First-principles data

Task: estimate the HSE06+SOC result for electrons in GaAl2N3 in Cm.
Answer: Seebeck coefficient at 900 K and a carrier concentration of 1e+18 cm⁻³ -472 μV K⁻¹, Seebeck coefficient at 900 K and a carrier concentration of 1e+19 cm⁻³ -278 μV K⁻¹ and Seebeck coefficient at 900 K and a carrier concentration of 1e+20 cm⁻³ -111 μV K⁻¹

Q: What does r²SCAN+SOC give for electron transport in Sc₂OSe₂ in C2/m?
A: The Seebeck coefficient at 900 K and a carrier concentration of 1e+18 cm⁻³ is -684 μV K⁻¹, the Seebeck coefficient at 900 K and a carrier concentration of 1e+19 cm⁻³ is -488 μV K⁻¹, the Seebeck coefficient at 900 K and a carrier concentration of 1e+20 cm⁻³ is -292 μV K⁻¹ and the Seebeck coefficient at 900 K and a carrier concentration of 1e+21 cm⁻³ is -112 μV K⁻¹.

Task: estimate the HSE06+SOC result for holes in Ga(IO3)3 in P63 (remark: The holes are so heavy that they may hop rather than move in bands, which the calculation assumes).
Answer: Seebeck coefficient at 900 K and a carrier concentration of 1e+18 cm⁻³ 861 μV K⁻¹, Seebeck coefficient at 900 K and a carrier concentration of 1e+19 cm⁻³ 663 μV K⁻¹, Seebeck coefficient at 900 K and a carrier concentration of 1e+20 cm⁻³ 464 μV K⁻¹ and Seebeck coefficient at 900 K and a carrier concentration of 1e+21 cm⁻³ 268 μV K⁻¹

Task: estimate the HSE06+SOC result for electrons in Bi4SnTe7 in P-3m1.
Answer: Seebeck coefficient at 900 K and a carrier concentration of 1e+20 cm⁻³ -96 μV K⁻¹